DFT results

A Si antisite on the Mg site in MgSiAsP (space group Cc, #9) was studied in r2SCAN with HSE06 band edges, where its emission width at 300 K (hole capture at charge +1) equals 0.35 eV. Within r2SCAN+U shifted to the HSE06 gap, Na$_{3}$Fe$_{2}$O$_{6}$ (space group C2, #5) is found to have a refractive index at 589 nm (at 48° from c) of 2.30, a refractive index at 589 nm (at 29° from a) of 2.62 and a refractive index at 589 nm (along b) of 3.34.